Computed values

compound; space group; case; theory; remark; result
Pb₄S₇O; P1; -; PBEsol; -; average volume per atom 24.2 A^3/atom
Pd₄Ag₃Au₂; C2/m; -; r2SCAN; -; "palladium 4d density of states at the Fermi energy per eV per palladium atom 0.39; silver 4d density of states at the Fermi energy per eV per silver atom 0.054; gold 5d density of states at the Fermi energy per eV per gold atom 0.084"
NbRu₂Zn; P4/mmm; -; r2SCAN; -; "niobium 4d density of states at the Fermi energy per eV per niobium atom 0.24; ruthenium 4d density of states at the Fermi energy per eV per ruthenium atom 0.78; zinc 3d density of states at the Fermi energy per eV per zinc atom 0.036"
TiNi3Si8; C2/m; Sb substituting for Si (site 2 of 4), 1 in 24; r2SCAN; -; "unit-cell edge length a 6.504 angstrom; b-axis lattice constant 3.756 angstrom; lattice parameter c 14.15 angstrom; average distance from the dopant site to its 10 nearest neighbors 2.695 angstrom; per-atom volume change ΔV/V_0 3.079 %"
HfV₃Al₂C₂; P3m1; -; r2SCAN+SOC; -; formation energy from the elements -0.60 eV/atom
Ba₂BiCuO₆; I4/mmm; -; r2SCAN; -; "⟨q_Bader⟩(Ba) 1.60 e; ⟨q_Bader⟩(Bi) 2.50 e; ⟨q_Bader⟩(Cu) 1.37 e; ⟨q_Bader⟩(O) -1.18 e"
a-Ge–Sb–Se (26 at.% Ge, 35 at.% Sb and 39 at.% Se); -; -; r2SCAN+rVV10; "a learned potential made the glass; its conductivities tend to be high"; "Cahill-Pohl lower limit to the thermal conductivity at room temperature 0.32 W/m·K; Cahill-Pohl minimum thermal conductivity at high temperature 0.32 W/m·K; longitudinal acoustic (LA) sound velocity v_LA 2.63 km s⁻¹; shear wave speed 1.44 km s⁻¹"
luzonite Ga₀.₇₅Al₀.₂₅As; P-43m; -; r2SCAN; signs depend on the cell's orientation; d14 -3.3 pC/N
a-SiO₂-Na₂O-CaO-MgO-Al₂O₃ (25 mol% Na₂O, 11 mol% CaO, 8 mol% MgO and 1 mol% Al₂O₃, balance SiO₂); -; -; r2SCAN+rVV10; "a learned potential made the glass; the cells have voids"; "harmonic heat capacity at 500 K 1.01 J g⁻¹ K⁻¹; harmonic heat capacity at 600 K 1.06 J g⁻¹ K⁻¹"
Hf₂IrGa₂; P4/mnc; -; r2SCAN; -; "electron occupation of the 5d subshell per hafnium atom 3.0; occupied Hf 5d band center relative to the Fermi level -2.55 eV; electron occupation of the 5d subshell per iridium atom 7.9; occupied Ir 5d band center relative to the Fermi level -3.03 eV; electron occupation of the 4s subshell per gallium atom 1.0; occupied Ga 4s band center relative to the Fermi level -7.47 eV"
C₁₅H₇F₃N₂OS; P-1; -; r2SCAN+rVV10; -; energy separation between the two highest valence bands 0.00 eV
Mg₂ZnCd₃Se₄Te₂; P1; -; PBEsol; -; bulk modulus 48 GPa